DFT results

TlTb [No. 221]; PBEsol, quasi-harmonic to first order, at constant pressure, with the electrons' part, if any; molar heat capacity C<sub>p</sub> at 300 K using the PBEsol functional 51.6 J/(mol K)
TlPb2Bi [P4/mmm]; PBEsol, quasi-harmonic to first order, at constant pressure, with the electrons' part, if any; molar heat capacity C<sub>p</sub> at 300 K using the PBEsol functional 107.2 J/(mol K)
ScNiB4 [Cmmm]; PBEsol, quasi-harmonic to first order, at constant pressure, with the electrons' part, if any; molar heat capacity C<sub>p</sub> at 300 K using the PBEsol functional 99.6 J/(mol K)
Rh<sub>6</sub>LaSr<sub>4</sub>P<sub>6</sub> [No. 229]; PBEsol, quasi-harmonic to first order, at constant pressure, with the electrons' part, if any; molar heat capacity C<sub>p</sub> at 300 K using the PBEsol functional 405 J/(mol K)
B2 AlSc [No. 221]; PBEsol, quasi-harmonic to first order, at constant pressure; molar heat capacity C<sub>p</sub> at 300 K using the PBEsol functional 46.6 J/(mol K)
SmPaP2 [R-3m]; PBEsol, quasi-harmonic to first order, at constant pressure, with the electrons' part, if any; molar heat capacity C<sub>p</sub> at 300 K using the PBEsol functional 94.8 J/(mol K)